Calculations on AgLaYAl (F-43m) with MS1 yield an E_f of -0.36 eV per atom. Calculations on KTlReF6 (P-31c) with DFT-r2SCAN yield a magnetic moment per atom of 0.33 Bohr magnetons per atom. With DFT-r2SCAN, we obtain for Ti2MoSi (P4/mmm) a g(EF) of 0.38 per eV per atom. Calculations on Cu2HgGeTe3S (Cm) with r2SCAN+rVV10 yield an elastic constant C11 of 91.7 GPa, an elastic constant C12 of 30.6 GPa, an elastic constant C13 of 50.2 GPa, an elastic constant C22 of 101 GPa, an elastic constant C23 of 49.1 GPa and an elastic constant C33 of 75.9 GPa. Calculations on Cu3AuIn8 (Pm-3m) with DFT-r2SCAN yield a K0 of 70 GPa. With DFT-r2SCAN, we obtain for SnMo2CGe2 (I-4m2) a K0 of 93 GPa. Calculations on Rb3SbO4 (I-42m) with DFT-HSE06 yield a theoretical bandgap energy of 4.13 eV. Calculations on the CdSnAsP(221) surface (Cc) with DFT-r2SCAN yield a surface energy σ of 0.66 J/m².